tetragonal Hg2SiS4 (I-4) was studied in r2SCAN+rVV10, where its conventional cell volume (Z = 2) equals 316.8 Å³.